r²SCAN+U predicts that Ag2CoCrO4 in P-3m1 has a net moment of 0.00 μB/formula unit. r2SCAN gives V3Ru2Rh in P4/mmm a net moment of 3.5 μB/formula unit. PBE+U predicts that CoZnMn4O8 in F-43m (remark: another spin order may be lower) has a net moment of 13.01 μB/formula unit. LDA gives TbGaAs in P-6m2 (remark: another spin order may be lower) a net moment of 6.50 μB/formula unit. LDA predicts that WVS2Se2 in P3m1 has a net moment of 0.26 μB/formula unit. r2SCAN gives Mn2Fe2Rh2AlB2 in Cmmm a net moment of 11.35 μB/formula unit. r2SCAN gives Cd2SiS4 in Pnma a net moment of 0.00 μB/formula unit. optB88-vdW predicts that Ti2CrCN2 in Immm (remark: another spin order may be lower) has a net moment of 2.25 μB/formula unit. r2SCAN predicts that Sc6CoTe2 in P-62m has a net moment of 0.00 μB/formula unit. r2SCAN predicts that Sc2VMo2C5 in P63/mmc has a net moment of 0.00 μB/formula unit. PBE+U predicts that RbMnP3O9 in R3 has a net moment of 0.00 μB/formula unit. HSE06+D3 gives Sb8Se3S9 in P-1 a net moment of 0.00 μB/formula unit. HSE06 gives CrMo2Fe6Si3 in Immm (remark: another spin order may be lower) a net moment of 5.84 μB/formula unit. PBE predicts that Pt2OI2 in I41/amd has a net moment of 0.00 μB/formula unit. r2SCAN predicts that LuY3ZrIn3 in P-6c2 has a net moment of 0.34 μB/formula unit. r²SCAN+U predicts that Mg14NiVO16 in P4/mmm has a net moment of 0.00 μB/formula unit. HSE06 predicts that UPdGa in P-62m (remark: other calculations of this phase find no net moment) has a net moment of 2.35 μB/formula unit. PBE gives ThCoSbAs in P4/nmm a net moment of 0.00 μB/formula unit. LDA gives Ni11AuSn4Te8 in P63/mmc a net moment of 0.00 μB/formula unit. r²SCAN+rVV10 predicts that CoC2N2SeS in Cm (remark: another spin order may be lower) has a net moment of 3.00 μB/formula unit. r²SCAN+U gives cubic SrTiO3 in Pm-3m a net moment of 0.00 μB/formula unit. r2SCAN predicts that VIr4Be3 in Pmmn has a net moment of 0.00 μB/formula unit. r²SCAN+rVV10 gives CoThBr in P-3m1 a net moment of 0.00 μB/formula unit. r²SCAN+rVV10 predicts that BaRuTeO6 in P312 (remark: other calculations of this phase find no net moment) has a net moment of 2.00 μB/formula unit. r²SCAN+rVV10 gives K4Ru2H7P4O18 in P21/c (remark: the magnetic order is undecided) a net moment of 3.00 μB/formula unit. r²SCAN+rVV10 predicts that hexagonal CePO4 (remark: the magnetic order is undecided) has a net moment of 0.33 μB/formula unit. r²SCAN+U predicts that SrErCuFeO5 in P4mm (remark: 4f moments left out) has a net moment of 0.00 μB/formula unit. r2SCAN predicts that ZrRu2C in R-3m has a net moment of 0.00 μB/formula unit. r²SCAN+rVV10 gives BiRu2O5 in P-1 a net moment of 0.00 μB/formula unit. r²SCAN+rVV10 gives AlPO4 in C2221 a net moment of 0.00 μB/formula unit. HISS predicts that NdCoGe2 in Cmcm (remark: another spin order may be lower) has a net moment of 3.97 μB/formula unit. r²SCAN+rVV10 gives ScSn2Bi3 in Pbam a net moment of 0.00 μB/formula unit.